Calculated properties

orthorhombic MoN4W3 in Pmn2_1, No. 31 was studied in r²SCAN, where its unit cell volume equals 162.5 Å³ and its number of formula units Z equals 2.
Hg3BeS4 in R3m was studied in r²SCAN, where its unit cell volume (hexagonal axes) equals 551.4 Å³ and its number of atoms in the cell equals 24.
monoclinic CdSSe2Te3Zn5 in Cm, No. 8 was studied in rev-vdW-DF2, where its unit cell volume (Z = 2) equals 641.2 Å³.
Within r²SCAN, Zr2AgAuZn4 in Amm2 is found to have a cell volume (16 atoms) of 271.3 Å³ and a volume per atom of 16.96 Å³.
Within vdW-DF2, monoclinic C2H3N (ethanenitrile) in P2_1/c, No. 14 is found to have a cell volume V (24 atoms) of 247.3 Å³.
orthorhombic GaO3Sc in Pnma, No. 62 was studied in MACE-MPA-0 (machine-learned potential), where its cell volume V equals 207.1 Å³, its number of atoms in the cell equals 20 and its volume per atom equals 10.36 Å³.
orthorhombic IrLaSi2 in Cmcm, No. 63 was studied in r²SCAN, where its cell volume V (16 atoms) equals 311.4 Å³.
Within PET-MAD-S 1.6+D3(BJ) (machine-learned potential), Al4PAs2Sb in Cm is found to have a conventional cell volume of 375.6 Å³ and a number of atoms in the cell of 16.